Computed values

With r²SCAN+rVV10, we obtain for C18H18O4S2 [C2] a m*_DOS (electrons) of 4.8 m0, an effective density of states in the conduction band at 300 K of 2.6e+20 per cm³, a spacing of the two lowest CBs of 0.02 eV, a mh* of 7.5 m0, a density of states effective mass of holes of 7.6 m0 and an effective valence band density of states (300 K) of 5.2e+20 per cm³.

With r²SCAN+rVV10, we obtain for RbPuSn2Br8 [P-1] a m*_DOS (electrons) of 10 m0, an effective density of states in the conduction band at 300 K of 8.5e+20 per cm³, a separation between the lowest conduction band and the next one of the same spin of 0.01 eV, a separation between Ec↑ and Ec↓ of 1.54 eV, a density of states effective mass of holes of 12 m0 and an effective valence band density of states (300 K) of 1e+21 per cm³.

With r²SCAN+U, we obtain for α-Mn2V2O7 [P-1] a m*_DOS (electrons) of 4.6 m0, an effective density of states in the conduction band at 300 K of 2.5e+20 per cm³, a separation between the lowest conduction band and the next one of the same spin of 0.01 eV, a separation between Ec↑ and Ec↓ of 0.36 eV, a mh* of 4.4 m0 and a density of states effective mass of holes of 3.8 m0.

Calculations on SmNaCl4 [P-1] with r²SCAN+rVV10 yield a m*_DOS (electrons) of 2.8 m0, an effective density of states in the conduction band at 300 K of 1.2e+20 per cm³, a spacing of the two lowest CBs of 0.48 eV, a mh* of 4.7 m0, a density of states effective mass of holes of 6.4 m0 and an effective valence band density of states (300 K) of 4.1e+20 per cm³.